DFT (r2SCAN) predicts that Ga$_{2}$AlBP$_{4}$ in P3m1, #156 ((10$\bar{1}$0)-plane biaxial strain: -1.5%) has a lowest zone-centre optic mode frequency (negative when imaginary) of 70.52 cm^-1.
DFT-PBEsol gives Hf$_{2}$TiSiO$_{8}$ in I$\bar{4}$m2, #119 (pressurized to 6 GPa) a lowest zone-centre optic mode frequency (negative when imaginary) of 79.42 cm^-1, a direction-averaged lattice contribution to the thermal conductivity at room temperature of 5.342 W/(m K), a lattice thermal conductivity κ$_{⊥}$ (normal to c) at room temperature of 5.350 W/(m K), a κ$_{ph}$ ∥ c at room temperature of 5.327 W/(m K) and an average κ$_{L}$ at room temperature (isotopically pure) of 5.354 W/(m K).
DFT (LDA) predicts that HfS3 in P21/m has a lowest zone-centre optic mode frequency (negative when imaginary) of 74.54 cm^-1.
hybrid DFT (HSE06) gives Cs$_{2}$MoF$_{5}$ in P4/mmm, #123 ((001)-plane biaxial strain: +0.75%) (remark: not the ground state) a lowest zone-centre optic mode frequency (negative when imaginary) of 36.07 cm^-1.
hybrid DFT (HSE06) gives antifluorite Li$_{2}$Te a lowest zone-centre optic mode frequency (negative when imaginary) of 252.1 cm^-1.
DFT (r2SCAN) gives CsSrBiBr$_{6}$ in P312, #149 a lowest zone-centre optic mode frequency (negative when imaginary) of 13.83 cm^-1, an average high-frequency dielectric constant of 2.890, an isotropically averaged refractive index n(λ → ∞) of 1.700 and a Δn (n$_{e}$ − n$_{o}$) of -0.093.
hybrid DFT (HSE06) predicts that Ca2ZrSnN4 in P2/m (at 2 GPa) has a lowest zone-centre optic mode frequency (negative when imaginary) of 101.7 cm^-1.
PET-OMat-S (machine-learned potential) predicts that TiCo$_{4}$Al$_{3}$ in I4/mmm, #139 has a lowest zone-centre optic mode frequency (negative when imaginary) of 191.9 cm^-1.
DFT (r2SCAN) gives Cd4HgSe5 in I-4m2 a lowest zone-centre optic mode frequency (negative when imaginary) of 22.25 cm^-1, a direction-averaged lattice contribution to the thermal conductivity at room temperature of 1.500 W/(m K), a lattice thermal conductivity κ$_{⊥}$ (normal to c) at room temperature of 1.671 W/(m K) and an average κ$_{L}$ at room temperature (isotopically pure) of 1.512 W/(m K).
DFT (r2SCAN) predicts that NbCu$_{2}$ in Immm, #71 (at the lattice parameters of NbPd$_{2}$) has a lowest zone-centre optic mode frequency (negative when imaginary) of 113.3 cm^-1.
DFT-PBEsol predicts that Ba$_{2}$IrO$_{4}$ in I4/mmm, #139 has a lowest zone-centre optic mode frequency (negative when imaginary) of 94.85 cm^-1.
rev-vdW-DF2 predicts that AuNCO in Cmcm, #63 has a lowest zone-centre optic mode frequency (negative when imaginary) of 25.99 cm^-1.
rVV10 gives Zr2PbGeS6Se2 in Cm a lowest zone-centre optic mode frequency (negative when imaginary) of 25.77 cm^-1.
DFT (r2SCAN) gives CdSiPBi in I2$_{1}$2$_{1}$2$_{1}$, #24 a lowest zone-centre optic mode frequency (negative when imaginary) of 36.84 cm^-1.
r2SCAN+D3(BJ)-ATM gives LaBi$_{2}$O$_{4}$Br in P4/mmm, #123 (+0.8% uniaxial deformation along [100]) a lowest zone-centre optic mode frequency (negative when imaginary) of 53.11 cm^-1, an average high-frequency dielectric constant of 5.513 and an isotropically averaged refractive index n(λ → ∞) of 2.348.
r2SCAN+D3(BJ) gives C7H8O2Te in P-1 a lowest zone-centre optic mode frequency (negative when imaginary) of 30.25 cm^-1.